## InAlP₂ (P3m1, #156)
LDA results
volume of the conventional unit cell: 179.0 Å³
number of formula units Z: 2
volume per atom: 22.37 Å³

## PtTe (P6₃/mmc, #194)
PET-MAD-S 1.6 (machine-learned potential) results
volume of the conventional unit cell: 87.61 Å³
number of atoms in the cell: 4

## 4H-BaMnO₃
r2SCAN+U results
volume of the conventional unit cell (20 atoms): 254.8 Å³

## Sr (Fm3̄m, #225)
PBEsol results
volume of the conventional unit cell (4 atoms): 207.6 Å³
volume per atom: 51.91 Å³

## In₄S₅Te (C2/m, #12)
PBEsol results
volume of the conventional unit cell: 483.4 Å³
number of atoms in the cell: 20

## rhombohedral BaBiO₃
r²SCAN results
volume of the conventional unit cell (hexagonal axes): 497.4 Å³
number of atoms in the cell: 30

## Nb₂SeO₆ (P1, #1)
r2SCAN+rVV10 results
volume of the conventional unit cell (54 atoms): 738.7 Å³

## Mg₂Cl₃Br (P6̄m2, #187)
PBEsol results
volume of the conventional unit cell: 159.1 Å³
number of formula units Z: 1